DFT results

compound & symmetry & theory & result \\
\hline
CuFrH$_4$ & C2/m & r2SCAN & E above hull 12 meV per atom; mass per unit volume 4.17 g/cm^3; ΔH$_f$ (incl. SOC) -0.057 eV per atom \\
BaTlKCl$_6$ & P$\bar{3}$1c & r²SCAN+rVV10 & E above hull 69 meV per atom; cohesive energy (E$_{coh}$) 3.38 eV per atom; mass per unit volume 3.38 g/cm^3; ΔH$_f$ (incl. SOC) -1.881 eV per atom \\
CoK$_5$PoO$_2$ & P4/mmm & r²SCAN+rVV10 & E above hull 0.0 meV per atom; cohesive energy (E$_{coh}$) 3.19 eV per atom; mass per unit volume 3.18 g/cm^3; ΔH$_f$ (incl. SOC) -1.189 eV per atom \\
PuCa$_2$NaF$_8$ & I4/mmm & r2SCAN & E above hull 5 meV per atom; cohesive energy (E$_{coh}$) 5.30 eV per atom; mass per unit volume 4.98 g/cm^3; ΔH$_f$ (incl. SOC) -3.982 eV per atom \\